DFT results

crystal	space group	method	remark	magnetic moment [μB per formula unit]
orthorhombic AsHfTe	No. 71	r2SCAN meta-GGA	-	0.00
tetragonal I<sub>4</sub>SW	No. 79	r2SCAN+D4	-	0.00
trigonal CN<sub>2</sub>Nb<sub>2</sub>Ti	No. 156	r2SCAN+rVV10	another spin order may be lower	0.70
La2NiAlO6	R-3	DFT (PBEsol)	another spin order may be lower	1.0